Formula; Symmetry; Case; Method; Remark; Surface EA [eV]
zinc orthosilicate; #121; (101)-oriented surface, terminated by O over Zn, from the bulk band edges; r2SCAN; -; 4.17
2H-silver iron oxide; -; (112̄0)-oriented surface, terminated by a half-occupied layer of AgFeO₂ over AgFeO₂, from the bulk band edges; r²SCAN+U; -; 3.69
AlInBSb₃; #44; (010)-oriented surface, 8.3 Å film; HSE06; doubtful; 4.14
gamma-calcium orthosilicate; -; (100)-oriented surface, terminated by Ca over 2 O, from the bulk band edges; HSE06; -; -0.43